First-principles data

With r²SCAN, we obtain for Hf2SnSiO8 [I-4m2] a volume of the conventional unit cell of 286.6 Å³ and a number of atoms in the cell of 24.

With r²SCAN, we obtain for ZrRh2Au [#225] a cell volume V of 261.6 Å³ and a number of formula units Z of 4.

Calculations on Bi2SSe2 [C2/m] with HSE06+D3(BJ) yield a unit-cell volume of 542.6 Å³, a number of formula units Z of 4 and a volume per atom of 27.13 Å³.

Calculations on full-Heusler TaFe2Al with optB86b-vdW yield a cell volume V of 203.0 Å³ and a number of formula units Z of 4.

With SevenNet-0 (machine-learned potential), we obtain for MgScGaO4 [R3m] a volume of the conventional unit cell (hexagonal axes, 21 atoms) of 243.4 Å³ and a volume per atom of 11.59 Å³.

Calculations on K3S2O [P3] with SevenNet-l3i5 (machine-learned potential) yield a cell volume of 324.5 Å³ and a number of formula units Z of 2.

With GGA-PBEsol, we obtain for YScInN3 [#63] a unit cell volume of 309.6 Å³, a number of atoms in the cell of 24 and a volume per atom of 12.90 Å³.

Calculations on ordered Mg0.6Zn0.4S [#71] with MACE-MPA-0 (machine-learned potential) yield a unit cell volume of 345.0 Å³ and a number of atoms in the cell of 20.

With BEEF-vdW, we obtain for ordered Ta0.5Nb0.5W3 [#123] a unit-cell volume (8 atoms) of 132.7 Å³.

Calculations on MgNi2Cu3 [R-3m] with r²SCAN yield a conventional cell volume (hexagonal axes, Z = 6) of 426.4 Å³ and a volume per atom of 11.84 Å³.

Calculations on Li3Ba2SrAsSb2 [#38] with r²SCAN yield a cell volume (18 atoms) of 539.3 Å³.

With GGA-PBEsol, we obtain for chalcopyrite CuInSe2 a volume of the conventional unit cell of 386.1 Å³ and a number of atoms in the cell of 16.

With GGA-PBEsol, we obtain for CuSiP2 [#115] a cell volume V of 69.35 Å³ and a number of atoms in the cell of 4.

Calculations on LiYNi4B4 [#5] with r²SCAN yield a cell volume V of 226.4 Å³ and a number of formula units Z of 2.

Calculations on Sc2TaC2 [#156] with r²SCAN yield a cell volume V of 73.20 Å³, a number of formula units Z of 1 and a volume per atom of 14.64 Å³.

Calculations on LaBiOSe2 [#129] with r²SCAN yield a unit cell volume of 253.2 Å³ and a number of formula units Z of 2.

Calculations on Y3Cu [#123] with GGA-PBEsol yield a cell volume (4 atoms) of 102.7 Å³.

Calculations on Ni5Co2Cu4 [#8] with r²SCAN yield a volume of the conventional unit cell (22 atoms) of 241.0 Å³.

Calculations on RaTiO3 [#57] with HSE06 yield a volume of the unit cell of 340.0 Å³ and a number of formula units Z of 4.

With PET-MAD-S 1.6 (machine-learned potential), we obtain for LaLiGa3 [#119] a volume of the conventional unit cell (Z = 2) of 198.0 Å³ and a volume per atom of 19.80 Å³.

Calculations on La4NiSi5O18 [#6] with r²SCAN yield a cell volume of 404.6 Å³, a number of atoms in the cell of 28 and a volume per atom of 14.45 Å³.

With LAK, we obtain for Ca4Pd [#221] a unit cell volume of 190.6 Å³ and a number of atoms in the cell of 5.

With LDA, we obtain for SiSn [#24] a conventional cell volume of 414.7 Å³ and a number of formula units Z of 8.

Calculations on CsLi2Sb [#59] with LDA yield a unit-cell volume (8 atoms) of 233.7 Å³ and a volume per atom of 29.21 Å³.

With r²SCAN, we obtain for B3Al4NAs6 [#160] a volume of the unit cell (hexagonal axes) of 720.2 Å³, a number of formula units Z of 3 and a volume per atom of 17.15 Å³.

With r2SCAN+U, we obtain for InCrF6 [#148] a unit-cell volume (hexagonal axes, Z = 3) of 313.7 Å³.

With HSE06, we obtain for BiCu4Rh3(SO4)8 [#12] a conventional cell volume of 1336 Å³ and a number of formula units Z of 2.

Calculations on ScGaAl2N4 [#111] with r2SCAN+rVV10 yield a unit cell volume of 92.75 Å³ and a number of formula units Z of 1.

Calculations on Be5S4Se [#119] with LDA yield a volume of the conventional unit cell of 283.7 Å³ and a number of formula units Z of 2.

With r²SCAN, we obtain for Ga3Cd2 [#166] a volume of the conventional unit cell (hexagonal axes) of 305.9 Å³, a number of atoms in the cell of 15 and a volume per atom of 20.40 Å³.

With r²SCAN, we obtain for α-SrAl2O4 a conventional cell volume of 383.6 Å³ and a number of formula units Z of 4.

With optB86b-vdW, we obtain for Hg3In2Se6 [#157] a unit cell volume (Z = 1) of 324.4 Å³ and a volume per atom of 29.49 Å³.